Simulation summary

According to r²SCAN, orthorhombic Fe₃Al (Immm, No. 71) has a unit cell volume (8 atoms) of 97.52 Å³.
At the CHGNet 0.3.0 (machine-learned potential) level, rhombohedral ZrMoC₂ (R3m, No. 160) shows a unit-cell volume (hexagonal axes, Z = 6) of 349.7 Å³.
At the PBEsol level, CaSeO4 (I41/a) shows a volume of the conventional unit cell of 294.6 Å³ and a number of atoms in the cell of 24.
At the MACE-MPA-0 (machine-learned potential) level, monoclinic ZnCdSe₄ (P2₁/c, No. 14) shows a cell volume of 285.4 Å³, a number of formula units Z of 2 and a volume per atom of 23.79 Å³.
At the r²SCAN+rVV10 level, triclinic C₃₅H₂₄N₂O₁₄Rh₂ (P1̄, No. 2) shows a conventional cell volume of 837.0 Å³, a number of formula units Z of 1 and a volume per atom of 10.87 Å³.
At the r²SCAN+rVV10 level, SrCaNCl (R3m) shows a unit cell volume (hexagonal axes) of 247.3 Å³ and a number of formula units Z of 3.
According to Stillinger-Weber (force field), CdZnSSe (P3m1) has a unit cell volume (8 atoms) of 188.6 Å³.
At the PET-MAD-S 1.6 (machine-learned potential) level, tetragonal ordered Ba₀.₂₅Sr₀.₂₅Ca₀.₅Te₂ (P422, No. 89) shows a cell volume (12 atoms) of 411.1 Å³.
At the PET-MAD-S 1.6 (machine-learned potential) level, tetragonal HfSnO₄ (P4̄m2, No. 115) shows a volume of the conventional unit cell (6 atoms) of 68.00 Å³.
According to vdW-DF3-opt1, triclinic C₂₄H₁₂B₂N₄S₄ (P1̄, No. 2) has a conventional cell volume of 537.7 Å³ and a number of formula units Z of 1.
At the r²SCAN level, orthorhombic CaMgGa (Pmmn, No. 59) shows a unit cell volume (Z = 2) of 147.6 Å³.
According to r²SCAN, orthorhombic ScBC (Pmmm, No. 47) has a cell volume of 53.94 Å³ and a number of atoms in the cell of 6.
At the r²SCAN level, rhombohedral GdHO (R3̄m, No. 166) shows a conventional cell volume (hexagonal axes) of 239.2 Å³ and a number of formula units Z of 6.
At the r²SCAN+rVV10 level, monoclinic LiMnF₄ (P2/c, No. 13) shows a volume of the unit cell of 125.4 Å³ and a number of formula units Z of 2.
At the SevenNet-l3i5 (machine-learned potential) level, trigonal HfZr₂O₆ (P3̄m1, No. 164) shows a volume of the unit cell (9 atoms) of 101.0 Å³.
According to PET-OMat-S (machine-learned potential), cubic PbMoO₃ has a volume of the unit cell (5 atoms) of 68.35 Å³ and a volume per atom of 13.67 Å³.
At the r²SCAN+D4 level, monoclinic C₂₂H₁₂S₂ (P2₁, No. 4) shows a volume of the conventional unit cell of 745.7 Å³ and a number of formula units Z of 2.
At the HSE06 level, tetragonal NpRh₂Ge₂ (I4/mmm, No. 139) shows a unit cell volume of 178.7 Å³ and a number of formula units Z of 2.
At the PBEsol level, monoclinic Ca₂Mo₂C₃ (C2/m, No. 12) shows a volume of the unit cell (Z = 2) of 212.1 Å³ and a volume per atom of 15.15 Å³.
At the optB88-vdW level, lanarkite-type Pb₂MoO₅ shows a unit cell volume (32 atoms) of 581.7 Å³.
According to r²SCAN, rhombohedral WCl₆ (R3̄, No. 148) has a cell volume (hexagonal axes) of 579.6 Å³, a number of formula units Z of 3 and a volume per atom of 27.60 Å³.
According to WC, hexagonal CoSe (P6₃/mmc, No. 194) has a unit cell volume of 58.10 Å³ and a number of formula units Z of 2.
At the PBEsol level, monoclinic Pb₄Sn₃S₆Se (Cm, No. 8) shows a conventional cell volume of 705.9 Å³, a number of formula units Z of 2 and a volume per atom of 25.21 Å³.
According to r²SCAN, CsCl-type PuSe has a unit cell volume (2 atoms) of 46.44 Å³.